Computed values

Task: estimate the PBE result for Ta3Mn3Al2 (R3m, No. 160) (remark: doubtful).
Answer: unit cell volume (hexagonal axes) 350.0 Å³ and number of atoms in the cell 24

Task: estimate the HISS result for Sb3GaS4Te2 (Cm).
Answer: unit cell volume (Z = 2) 683.0 Å³

Task: estimate the r2SCAN result for RaLa2H8 (Immm).
Answer: unit-cell volume (22 atoms) 297.4 Å³

Q: What does r2SCAN give for Mn3FeIr2 (I41md, No. 109)?
A: The unit cell volume is 321.6 Å³ and the number of formula units Z is 4.

Q: What does EAM (force field) give for trinickel aluminide (Pmmn, No. 59)?
A: The conventional cell volume is 87.68 Å³ and the number of atoms in the cell is 8.

Q: What does r2SCAN+D3(BJ) give for AsBiSe2Te (R3m, No. 160)?
A: The volume of the conventional unit cell (hexagonal axes, 15 atoms) is 412.9 Å³.

Q: What does r2SCAN give for Mg2Ir6B (Fm-3m, No. 225)?
A: The cell volume V is 502.2 Å³ and the number of formula units Z is 4.

Q: What does PET-MAD-S 1.6 (machine-learned potential) give for Ag3CuIn8 (C222)?
A: The volume of the unit cell is 522.0 Å³ and the number of atoms in the cell is 24.